First-principles data

Ni3RuRh3 (space group P63/m)
functional: DFT (r2SCAN)
E_f: 0.07 eV/atom

Bi1 In1 Ni2 (space group P4mm, No. 99)
functional: optPBE-vdW
E_f: 0.12 eV/atom

Rh1 Y5 Zn4 (space group P4/mmm, No. 123)
functional: DFT (r2SCAN)
E_f: -0.48 eV/atom

Be4CdZn3Te8 (space group P3m1)
functional: DFT (r2SCAN)
E_f: -0.46 eV/atom

Mg1 Mn1 O7 P2 (space group P-1, No. 2)
functional: r2SCAN+U
E_f: -2.67 eV/atom

Hg2 Pb1 S1 Se2 (space group P3m1, No. 156)
functional: hybrid DFT (HSE06)
remark: doubtful: it includes the strain energy of another functional's geometry
E_f: -0.24 eV/atom

Nb7 O21 Sr6 (space group R-3, No. 148)
functional: DFT (r2SCAN)
E_f: -3.12 eV/atom

ZrAuZn2 (space group Fm-3m)
functional: DFT (r2SCAN)
E_f: -0.32 eV/atom

Cu1 Ge2 Ir1 Sr1 (space group I-4m2, No. 119)
functional: vdW-DF-cx
remark: doubtful: it includes the strain energy of another functional's geometry
E_f: -0.44 eV/atom

Zr0.25Mo0.75S2 (space group R3m, No. 160), random solid solution
functional: r2SCAN+rVV10
E_f: -1.07 eV/atom

Ti3AlC (space group Pm-3m)
functional: LAK
E_f: -0.65 eV/atom

Lu1 P3 Zn3 (space group Cmcm, No. 63), without spin polarization
functional: DFT (r2SCAN)
E_f: -0.71 eV/atom

Hg1 Mg2 O3 (space group Pmmm, No. 47)
functional: hybrid DFT (HSE06)
remark: doubtful: it includes the strain energy of another functional's geometry
E_f: -1.75 eV/atom

Cl1 I1 Sn1 (space group Pnma, No. 62)
functional: DFT (LDA)
remark: doubtful: it includes the strain energy of another functional's geometry
E_f: -1.02 eV/atom

Sc2NiAg (space group P4/mmm)
functional: DFT (r2SCAN)
E_f: -0.36 eV/atom

Co4 In5 Mn1 (space group P4/mmm, No. 123)
functional: AM05
remark: doubtful: it includes the strain energy of another functional's geometry
E_f: 0.15 eV/atom

As3 Be3 La1 (space group Pnma, No. 62)
functional: DFT (r2SCAN)
E_f: -0.68 eV/atom

HgIn2S4 thiospinel
functional: r2SCAN+rVV10
E_f: -0.66 eV/atom

Be1 Mg1 Se2 (space group Cm, No. 8)
functional: DFT (r2SCAN)
E_f: -1.15 eV/atom

Zr5Ge3 (space group P63/mcm)
functional: r2SCAN0
E_f: -0.95 eV/atom

rutile-type ZnF2
functional: r2SCAN0
E_f: -2.73 eV/atom
experimental value: formation enthalpy = -764.4 kJ/mol (298 K, fluorine bomb calorimetry)

KTe6 (space group C2/c)
functional: r2SCAN+rVV10
E_f: -0.30 eV/atom

F6 In1 Mo1 (space group Fm-3m, No. 225)
functional: r2SCAN+U
E_f: -2.78 eV/atom

Ca1 Mo1 N3 (space group C2/m, No. 12)
functional: DFT (r2SCAN)
E_f: -0.76 eV/atom

Al4 Hf1 Ir5 (space group P4/mmm, No. 123)
functional: LAK
remark: doubtful: it includes the strain energy of another functional's geometry
E_f: -1.11 eV/atom

Cu3 Se2 Ta1 Te2 (space group Cmm2, No. 35)
functional: r2SCAN+rVV10
E_f: -0.43 eV/atom

FeSi2 (space group Cmce)
functional: RPBE
E_f: -0.39 eV/atom
experimental value: formation enthalpy = -19.4 kcal/mol, or -0.28 eV/atom (β-lebeauite, 298 K)

ordered KLiTe0.25Se0.75 (space group Pm, No. 6)
functional: DFT (PBEsol)
E_f: -1.14 eV/atom

kesterite Cu2CdGeS4
functional: vdW-DF-C09
E_f: -0.56 eV/atom

Pd1 Pt1 Sb2 Tm2 (space group P-4m2, No. 115)
functional: DFT (r2SCAN)
E_f: -1.20 eV/atom

orthorhombic TmFeO3
functional: r2SCAN+U
E_f: -2.93 eV/atom

RbFe2PdCl8 (space group C2/m)
functional: r2SCAN+U+rVV10
E_f: -1.12 eV/atom